When MgCdZn4P4 (space group C2/m) is calculated with SOGGA, the unit cell volume is 343.1 Å³ and the number of formula units Z is 2.
When Cs₃ICl₆ (space group Pbam, No. 55) is calculated with r2SCAN+rVV10, the unit cell volume (20 atoms) is 708.4 Å³.
We ran r²SCAN on CaAgAsO₄ (space group Cmcm, No. 63) and found that its unit cell volume (Z = 4) is 388.1 Å³ and its volume per atom is 13.86 Å³.
We ran r²SCAN on Sr₂MgSb₂ (space group Cmc2₁, No. 36) and found that its unit cell volume is 686.0 Å³, its number of formula units Z is 4 and its volume per atom is 34.30 Å³.
We ran r²SCAN on NbSi₅C₆ (space group P3m1, No. 156) and found that its unit cell volume is 131.8 Å³, its number of formula units Z is 1 and its volume per atom is 10.98 Å³.
When Sc₂Mg₆N (space group R3̄m, No. 166) is calculated with r²SCAN, the unit cell volume (hexagonal axes, Z = 3) is 551.3 Å³.
When Mg₂CdZnO₄ (space group P4/mmm, No. 123) is calculated with r²SCAN, the unit cell volume is 85.00 Å³ and the number of atoms in the cell is 8.
When MnFe₃ (space group C2/m, No. 12) is calculated with MEAM (force field), the unit cell volume is 95.44 Å³ and the number of formula units Z is 2.
When Ra₂PtCmO₆ (space group Fm3̄m, No. 225) is calculated with r²SCAN, the unit cell volume is 620.8 Å³ and the number of atoms in the cell is 40.
When Ca₂Ni₃PdGe₂P₂ (space group C2, No. 5) is calculated with GGA-PBEsol, the unit cell volume is 311.3 Å³, the number of atoms in the cell is 20 and the volume per atom is 15.56 Å³.
We ran GGA-PBEsol on germanium disulfide (GeS₂) (space group I4̄2d, No. 122) and found that its unit cell volume is 280.4 Å³ and its number of formula units Z is 4.
When BeWO4 (space group P3121) is calculated with r2SCAN+U, the unit cell volume is 261.7 Å³ and the number of formula units Z is 3.